Computed values

r2SCAN+rVV10 predicts that a NiSi(011)/Bi(01-12) stack has a work per unit area to separate the interface into two free surfaces of 1.32 J m-2, a shortest interatomic distance across the interface of 2.65 Å and a work function difference (NiSi minus Bi) of 0.76 eV.
r2SCAN+rVV10 predicts that a CaF2(111)/BaCu4S3(010) stack has a work per unit area to separate the interface into two free surfaces of 0.352 J m-2, a shortest interatomic distance across the interface of 2.80 Å and a potential step due to the interface dipole of -0.123 eV.
r2SCAN+rVV10 gives a 4H SiC(11-20)/hexagonal CdSe(11-20) stack a work per unit area to separate the interface into two free surfaces of 0.98 J m-2, a shortest interatomic distance across the interface of 2.03 Å and a potential step due to the interface dipole of -0.05 eV.
r2SCAN+rVV10 gives F-43m ZnSe(110) on Pnma CaSnO3(100), fit 2 a work per unit area to separate the interface into two free surfaces of 1.20 J m-2, a shortest interatomic distance across the interface of 2.00 Å and a potential step due to the interface dipole of 0.831 eV.
r2SCAN+rVV10 predicts that a LaCuOS(001)/tetragonal BaTiO3(100) stack has a work per unit area to separate the interface into two free surfaces of 1.65 J m-2, a shortest interatomic distance across the interface of 1.91 Å and a potential step due to the interface dipole of -0.475 eV.
r2SCAN+rVV10 predicts that I4/mmm NbGa3(001) on Pa-3 FeS2(100) (remark: this method failed a lab check: work of separation) has a work per unit area to separate the interface into two free surfaces of 2.21 J m-2.
r2SCAN+rVV10 gives a CaMoO4(001)/BaSb2O6(10-12) stack a work per unit area to separate the interface into two free surfaces of 0.998 J m-2, a shortest interatomic distance across the interface of 2.07 Å and a potential step due to the interface dipole of -0.446 eV.
r2SCAN+rVV10 predicts that an AgGaSe2(101)/TiNiSn(110) stack has a work per unit area to separate the interface into two free surfaces of 1.69 J m-2, a shortest interatomic distance across the interface of 2.37 Å and a potential step due to the interface dipole of 0.0979 eV.
r2SCAN+rVV10 gives a ThSe(100)/NbFeSb(100) stack (remark: this method failed a lab check: work of separation) a work per unit area to separate the interface into two free surfaces of 2.42 J m-2.
r2SCAN+rVV10 gives a cubic NbN(100)/Rb2P3(011) stack (remark: this method failed a lab check: work of separation) a work per unit area to separate the interface into two free surfaces of 0.755 J m-2.
r2SCAN+rVV10 predicts that a CaB2O4(001)/AlInAs2(100) [zincblende (110)] stack has a work per unit area to separate the interface into two free surfaces of 0.661 J m-2, a shortest interatomic distance across the interface of 1.81 Å and a potential step due to the interface dipole of -1.19 eV.
r2SCAN+rVV10 predicts that an AlInP2(100) [zincblende (110)]/BaHBr(101) stack has a work per unit area to separate the interface into two free surfaces of 0.81 J m-2, a shortest interatomic distance across the interface of 1.72 Å and a potential step due to the interface dipole of 1.54 eV.
r2SCAN+rVV10 gives Pa-3 MgSe2(100) on P42/mnm TiO2(100) a work per unit area to separate the interface into two free surfaces of 0.834 J m-2, a shortest interatomic distance across the interface of 2.06 Å and a potential step due to the interface dipole of -0.0457 eV.
r2SCAN+rVV10 predicts that a Co2FeAl(100)/ZnAl2Se4(100) stack (remark: this method failed a lab check: work of separation) has a work per unit area to separate the interface into two free surfaces of 1.68 J m-2.
r2SCAN+rVV10 predicts that a LiO(11-20)/CaF2(110) stack has a work per unit area to separate the interface into two free surfaces of 1.05 J m-2, a shortest interatomic distance across the interface of 1.83 Å and a potential step due to the interface dipole of 0.199 eV.
r2SCAN+rVV10 predicts that a Cu2HgSiSe4(010)/BaZnOS(001) stack has a work per unit area to separate the interface into two free surfaces of 0.49 J m-2, a shortest interatomic distance across the interface of 2.26 Å and a potential step due to the interface dipole of 0.65 eV.
r2SCAN+rVV10 gives R3m RbIO3(11-20) on P-4m2 AlGaAs2(112) [zincblende (110)], fit 2 a work per unit area to separate the interface into two free surfaces of 0.684 J m-2, a shortest interatomic distance across the interface of 1.84 Å and a potential step due to the interface dipole of -2.01 eV.
r2SCAN+rVV10 predicts that an Ag(100)/MgSe2(100) stack (remark: this method failed a lab check: work of separation) has a work per unit area to separate the interface into two free surfaces of 0.895 J m-2.
r2SCAN+rVV10 predicts that Fm-3m Ag(110) on Pmc21 AlGaN2(100) [wurtzite (11-20)], fit 3 (remark: this method failed a lab check: work of separation) has a work per unit area to separate the interface into two free surfaces of 1.22 J m-2.
r2SCAN+rVV10 predicts that a GaSb(110)/BaCeO3(001) stack has a work per unit area to separate the interface into two free surfaces of 1.25 J m-2, a shortest interatomic distance across the interface of 1.88 Å and a potential step due to the interface dipole of 1.67 eV.
r2SCAN+rVV10 gives a ScS(100)/Nb5N6(10-10) stack a work per unit area to separate the interface into two free surfaces of 3.17 J m-2, a shortest interatomic distance across the interface of 2.21 Å and a work function difference (ScS minus Nb5N6) of -0.813 eV.
r2SCAN+rVV10 gives Zr(0001) on CaF2(110) (fluorite structure) (remark: this method failed a lab check: a work of adhesion's change between two substrates) a reversible work per unit area to separate the interface into two free surfaces of 0.97 J m-2, a W_ad (capped at 2γ_metal) of 0.97 J m-2 and a contact angle (CA) of 120 degrees.
r2SCAN+rVV10 gives P63/mcm Nb5N6(10-10) on Pna21 MgSiN2(010) (remark: this method failed a lab check: work of separation) a work per unit area to separate the interface into two free surfaces of 3.09 J m-2.
r2SCAN+rVV10 predicts that Pmmn Cu3Al(100) on I41/amd ScVO4(101) (remark: this method failed a lab check: work of separation) has a work per unit area to separate the interface into two free surfaces of 0.77 J m-2.
r2SCAN+rVV10 predicts that P-4m2 HgCdTe2(100) [zincblende (110)] on Fd-3m ZnAl2O4(110) has a work per unit area to separate the interface into two free surfaces of 0.53 J m-2, a shortest interatomic distance across the interface of 2.18 Å and a potential step due to the interface dipole of -0.76 eV.
r2SCAN+rVV10 predicts that a GeS(100)/TiO2(101) (P42/mnm) stack has a work per unit area to separate the interface into two free surfaces of 0.369 J m-2, a shortest interatomic distance across the interface of 2.78 Å and a potential step due to the interface dipole of 0.116 eV.
r2SCAN+rVV10 gives Fm-3m CaS(100) on Pnma SrSnO3(010) a work per unit area to separate the interface into two free surfaces of 2.06 J m-2, a shortest interatomic distance across the interface of 2.40 Å and a potential step due to the interface dipole of 0.119 eV.
r2SCAN+rVV10 predicts that a Zn3P2(001)/DyCl3(001) stack has a work per unit area to separate the interface into two free surfaces of 0.146 J m-2, a shortest interatomic distance across the interface of 2.64 Å and a potential step due to the interface dipole of 0.540 eV.
r2SCAN+rVV10 predicts that an IrGe(101)/rhombohedral InSe(0001) stack (remark: this method failed a lab check: work of separation) has a work per unit area to separate the interface into two free surfaces of 0.38 J m-2.
r2SCAN+rVV10 gives a RuAl(110)/hexagonal CuI(10-10) stack (remark: this method failed a lab check: work of separation) a work per unit area to separate the interface into two free surfaces of 1.58 J m-2.
r2SCAN+rVV10 gives Fm-3m PbS(100) on Pnma SrHfO3(010) a work per unit area to separate the interface into two free surfaces of 1.40 J m-2, a shortest interatomic distance across the interface of 2.67 Å and a potential step due to the interface dipole of 0.32 eV.
r2SCAN+rVV10 gives a Ga(001)/Pd(110) stack a work per unit area to separate the interface into two free surfaces of 4.22 J m-2, a shortest interatomic distance across the interface of 2.46 Å and a work function difference (Ga minus Pd) of -0.639 eV.